Compound & Space group & Functional & Calculated VBM–CBM gap [eV] \\
\hline
CaGeSe2 & Pm & HSE06 & 1.07 \\
Sr2NiNpS5 & Cmc21, no. 36 & HSE06 & 1.92 \\
Zr3FeN & Cmcm & r²SCAN & 0.00 \\
Cs2TeI4 & I4/mmm, no. 139 & SCAN+rVV10 & 1.60 \\
K2Pd(SeO4)2 & P-1, no. 2 & r²SCAN & 2.19 \\
Ba2PaP3 & C2/m, no. 12 & HSE06 & 1.16 \\
Ti5WRu6 & Immm, no. 71 & LDA & 0.00 \\
C10H12N2O4 & P-1, no. 2 & LDA & 4.09 \\